We ran PET-OMat-S (machine-learned potential) on Sr4Cd (Pm-3m) and found that its lowest zone-centre optic mode frequency (negative when imaginary) is 24.46 cm⁻¹.
We ran PET-OMat-S (machine-learned potential) on IrCu2 (C2/m) and found that its lowest zone-centre optic mode frequency (negative when imaginary) is 98.05 cm⁻¹.
We ran PBEsol on MgNi2P2 (I4/mmm) and found that its lowest zone-centre optic mode frequency (negative when imaginary) is 131.7 cm⁻¹, its ρ_ph(300 K) in the ab plane is 19.66 uOhm cm, its c-axis resistivity due to electron-phonon scattering at 300 K is 10.75 uOhm cm, its electron-phonon coupling strength λ is 0.337 and its mean free path of electrons at 300 K is 7.959 nm.
When Cr2FeCoAl8 (I4/mmm) is calculated with PBEsol (remark: not the ground state), the lowest zone-centre optic mode frequency (negative when imaginary) is 136.2 cm⁻¹.
When Ag3AsSe4 (P-43m) is calculated with PBEsol, the lowest zone-centre optic mode frequency (negative when imaginary) is 19.71 cm⁻¹.
When RbMgBi (P4/nmm) (-0.75% biaxial strain in the (110) plane) is calculated with B1WC, the lowest zone-centre optic mode frequency (negative when imaginary) is 53.31 cm⁻¹.
When Zr2VC3 (P4/mmm) is calculated with PBEsol, the lowest zone-centre optic mode frequency (negative when imaginary) is 93.92 cm⁻¹.
When Ca3AsF3 (P2_1/m) is calculated with r2SCAN+D3(BJ)-ATM, the lowest zone-centre optic mode frequency (negative when imaginary) is -102.8 cm⁻¹.
We ran r2SCAN on Nb11Fe (Immm) and found that its lowest zone-centre optic mode frequency (negative when imaginary) is 98.70 cm⁻¹.
When NbV3Ni2 (Fmm2) is calculated with r2SCAN, the lowest zone-centre optic mode frequency (negative when imaginary) is 136.6 cm⁻¹.
We ran PBEsol on Mg4ZnS2Se3 (Imm2) (-0.75% isotropic strain within the (001) plane) and found that its lowest zone-centre optic mode frequency (negative when imaginary) is 46.63 cm⁻¹, its one-third of the trace of the high-frequency dielectric tensor is 4.922 and its directionally averaged long-wavelength refractive index is 2.219.
When Mg2SeTe (P3m1) (at 6 GPa) is calculated with PBEsol, the lowest zone-centre optic mode frequency (negative when imaginary) is 31.80 cm⁻¹.